ordered Mg0.5Cd0.5Te (P3m1) by r²SCAN+rVV10 → average electron effective mass 0.15 m0
AgLaOTe (P4/nmm) by r2SCAN meta-GGA → average electron effective mass 1.10 m0
lead zirconium oxide (PbZrO3) (Amm2), shear strain of +1.5% between the [100] and [010] directions by HSE06 hybrid DFT → average electron effective mass 0.35 m0
Br12PtSc7 (R-3) by r²SCAN+rVV10 → average electron effective mass 3.70 m0
MgSb (Pbca) by r²SCAN+rVV10 → average electron effective mass 0.34 m0
PrBi2O4I (P4/mmm) by r2SCAN meta-GGA → average electron effective mass 0.25 m0
antimony(III) selenide (Sb2Se3) (Fdd2) by r²SCAN+rVV10 → average electron effective mass 0.15 m0; vs observed: Sb2Se3 (Pnma): electron mass = 2.2 m_e
Cs3F6La (C2/m) by r2SCAN meta-GGA → average electron effective mass 0.52 m0
AlNaSSe (I2_12_12_1) by r2SCAN meta-GGA → average electron effective mass 0.28 m0
Ba4GdO8Sb (Cmmm) by r2SCAN meta-GGA → average electron effective mass 0.57 m0
Cu2F8NaRb (I-4) by r2SCAN meta-GGA → average electron effective mass 12.00 m0
CaGe4O9 (C2), -0.5% biaxial strain in the (010) plane by DFT (PBEsol) → average electron effective mass 0.35 m0
RbLuMnSe3 (Cmcm) by r²SCAN+rVV10 → average electron effective mass 2.70 m0
K2ZrS3 (Cmcm) by r²SCAN+rVV10 → average electron effective mass 0.78 m0
O9Si4Sn (C2), under 6 GPa by r²SCAN+rVV10 (remark: doubtful) → average electron effective mass 1.37 m0
AgCuGe2N2O2 (Pm) by r2SCAN meta-GGA → average electron effective mass 0.48 m0